Computed values

r2SCAN's bands fitted to HSE06's (with spin-orbit coupling) run on CdHfN2 in R-3m, temperature: 600, bands: hse06, carriers: holes, doping: 19 finished: band gap used in the calculation (HSE06 with spin-orbit coupling) = 2.76 eV
r2SCAN's bands fitted to HSE06's (with spin-orbit coupling) run on ordered Ge₀.₅Si₀.₅S₂ in I4̄ finished: band gap used in the calculation (HSE06 with spin-orbit coupling) = 3.47 eV